According to DFT (r2SCAN), RhNi₅Se₈ (space group #216) has a bulk modulus of 97 GPa. At the DFT (r2SCAN) level, Ru₄NiV₃ (space group #139) shows a bulk modulus of 264 GPa. According to PET-MAD-S 1.6 (machine-learned potential), BaZn2Si (space group P63/mmc) has a bulk modulus of 49 GPa. At the DFT (r2SCAN) level, PtPdNiHf (space group #47) shows a bulk modulus of 214 GPa. At the DFT (r2SCAN) level, Fe2Co2BeAs2 (space group I4/m) shows a bulk modulus of 119 GPa. According to DFT-LDA, BaLuTe2F (space group P4/mmm) has a bulk modulus of 58 GPa. According to DFT (r2SCAN), Sn₂Ac₂O₇ (space group #227) has a bulk modulus of 163 GPa. According to r2SCAN+rVV10, La6Ga2ON (space group Fm-3m) has a bulk modulus of 74 GPa.